* CrSn3Ge3Te7 (R3), (3-2-12) surface: DFT-r2SCAN surface energy 0.23 J m-2
* C15 ErPt₂(110) surface: DFT-r2SCAN surface energy 1.54 J m-2
* W₂Si(010) surface (Fddd), t_film = 4.2 Å: N12 (remark: doubtful: it includes the strain energy of another functional's geometry) surface energy 2.69 J m-2
* digallium pentatelluride(110) surface (I4/m), outermost layer a half-occupied layer of Te, subsurface Te and Te: r²SCAN+rVV10 surface energy 0.35 J m-2
* Ta6AlSb (Pm-3), (211) surface: DFT-PBEsol surface energy 2.18 J m-2
* GaTeI(010) surface (Pnnm): r²SCAN+rVV10 surface energy 0.11 J m-2
* WIr₂In(110) surface (P4/mmm), t_film = 8.1 Å: SevenNet-0 (machine-learned potential) surface energy 1.59 J m-2
* iridium sesquisulfide(010) surface (Pbcn), t_film = 9.0 Å: mBEEF (remark: doubtful: it includes the strain energy of another functional's geometry) surface energy 1.34 J m-2
* ordered Cd₀.₂₅Zn₀.₇₅S₀.₇₅Se₀.₂₅(010) surface (Cm), t_film = 7.8 Å: DFT-r2SCAN surface energy 0.42 J m-2
* CuCd₃Zn₁₂Se₁₆(211) surface (I-43m): DFT-r2SCAN surface energy 0.53 J m-2
* Tb₃CoNi(40-3) surface (C2/m): DFT-r2SCAN surface energy 0.93 J m-2
* ordered RbBr₀.₅Cl₂.₅(20-25) surface (R-3m): r²SCAN+rVV10 surface energy 0.25 J m-2
* Pt₉Ag₁₇Hg(10-11) surface (R3m): DFT-r2SCAN surface energy 1.08 J m-2
* Ag2NOF7 (P1), (012) surface: r²SCAN+rVV10 surface energy 0.21 J m-2
* spinel CuTi₂S₄(310) surface: DFT-PBEsol surface energy 0.71 J m-2
* Y5SiSe4 (I4/m), (100) surface, 13.6 Å film: DFT-HSE06 (remark: doubtful: it includes the strain energy of another functional's geometry) surface energy 0.97 J m-2
* ordered In₀.₂Al₀.₈As₀.₆Sb₀.₄(010) surface (Cm), t_film = 8.4 Å: MS-B86bl (remark: doubtful: it includes the strain energy of another functional's geometry) surface energy 0.55 J m-2
* vanadium disilicide(313) surface (F222): DFT-r2SCAN surface energy 2.04 J m-2
* Ag₂GaBS₄(100) surface (I-4), t_film = 8.2 Å: r²SCAN+rVV10 surface energy 0.82 J m-2
* WRh₂Cu(100) surface (I4/mmm), t_film = 9.6 Å: WC (remark: doubtful: it includes the strain energy of another functional's geometry) surface energy 3.06 J m-2
* Mg₂GaSbN₄(010) surface (Pmn2₁): r²SCAN+rVV10 surface energy 1.49 J m-2
* Pt₇Cu₅(010) surface (C2/m), t_film = 4.0 Å: MEAM (force field) surface energy 2.10 J m-2
* Gd2OSe2 (Pnma), (100) surface, ending in Se over Gd: DFT-r2SCAN surface energy 0.47 J m-2
* ordered Sn₀.₁Si₀.₉(101) surface (I-4): DFT-r2SCAN (remark: may be polar) surface energy 1.45 J m-2
* Sc₂BiTe(010) surface (Pbcm): r²SCAN+rVV10 surface energy 0.92 J m-2
* CeRuAsO (P4/nmm), (100) surface, 6.1 Å film: DFT-PBEsol surface energy 1.64 J m-2
* BaLaGaO₄(100) surface (P2₁2₁2₁): DFT-r2SCAN surface energy 1.08 J m-2
* TiV2 (P-3m1), (11-20) surface: r²SCAN+rVV10 surface energy 2.38 J m-2
* BaSn2S5 (Pccn), (001) surface, ending in Ba over 3 S: r²SCAN+rVV10 surface energy 0.39 J m-2
* Mg₅ZrPd₆(100) surface (Immm): DFT-r2SCAN surface energy 1.22 J m-2
* In5AsP4 (I-4), (120) surface: r²SCAN+rVV10 surface energy 0.81 J m-2
* Nd₅Pd₂Bi(103) surface (I4/mcm): DFT-r2SCAN surface energy 0.91 J m-2